Computed values

[r²SCAN] tetragonal Be2Pr2GeO7 (P-42_1m), for T = 300 K: lattice thermal conductivity = 8.0 W m-1 K-1, isotopically pure lattice thermal conductivity = 8.0 W m-1 K-1, lattice thermal conductivity including grain-boundary scattering (100 nm grains) = 4.1 W m-1 K-1, lattice thermal diffusivity = 3.3 mm²/s, isochoric heat capacity Cv = 2.43 MJ/(m³ K), heat-capacity-weighted relative anharmonic linewidth (% of phonon frequency) = 1.8
[r²SCAN] β-vanadium oxyphosphate, for T = 300 K: lattice thermal conductivity = 5.4 W m-1 K-1, isotopically pure lattice thermal conductivity = 5.4 W m-1 K-1, lattice thermal conductivity including grain-boundary scattering (100 nm grains) = 4.1 W m-1 K-1, lattice thermal diffusivity = 2.4 mm²/s, isochoric heat capacity Cv = 2.23 MJ/(m³ K), heat-capacity-weighted relative anharmonic linewidth (% of phonon frequency) = 1.7
[r²SCAN] wolframite-type magnesium tungsten oxide (P2/c), for T = 300 K: lattice thermal conductivity = 7.5 W m-1 K-1, isotopically pure lattice thermal conductivity = 7.6 W m-1 K-1, lattice thermal conductivity including grain-boundary scattering (100 nm grains) = 5.3 W m-1 K-1, lattice thermal diffusivity = 2.7 mm²/s, isochoric heat capacity Cv = 2.73 MJ/(m³ K), heat-capacity-weighted relative anharmonic linewidth (% of phonon frequency) = 1.6
[r2SCAN+rVV10] monoclinic Zn2Ba3P4 (C2/m), for T = 600 K: lattice thermal conductivity = 1.2 W m-1 K-1, isotopically pure lattice thermal conductivity = 1.2 W m-1 K-1, lattice thermal conductivity including grain-boundary scattering (100 nm grains) = 0.95 W m-1 K-1, lattice thermal diffusivity = 0.73 mm²/s, isochoric heat capacity Cv = 1.60 MJ/(m³ K), heat-capacity-weighted relative anharmonic linewidth (% of phonon frequency) = 6.0
[r²SCAN] Fe3Al2Si4 (Cmcm), at 300 K: a-axis lattice thermal conductivity = 9.5 W m-1 K-1, κL along b = 6.7 W m-1 K-1, lattice thermal conductivity κl in the c direction = 8.3 W m-1 K-1
[r²SCAN] orthorhombic SrYO4B (Pnma), for T = 600 K: lattice thermal conductivity = 2.0 W m-1 K-1, isotopically pure lattice thermal conductivity = 2.0 W m-1 K-1, lattice thermal conductivity including grain-boundary scattering (100 nm grains) = 1.7 W m-1 K-1, lattice thermal diffusivity = 0.73 mm²/s, isochoric heat capacity Cv = 2.68 MJ/(m³ K), heat-capacity-weighted relative anharmonic linewidth (% of phonon frequency) = 4.8
[r2SCAN+U] trigonal VTa2Ba3O9 (P-3m1), for T = 300 K: a-axis lattice thermal conductivity = 7.6 W m-1 K-1, κL along b = 7.6 W m-1 K-1, lattice thermal conductivity κl in the c direction = 6.5 W m-1 K-1
[r²SCAN] ilmenite-type MgSnO3 (R-3), at 600 K: a-axis lattice thermal conductivity = 6.3 W m-1 K-1, κL along b = 6.3 W m-1 K-1, lattice thermal conductivity κl in the c direction = 5.9 W m-1 K-1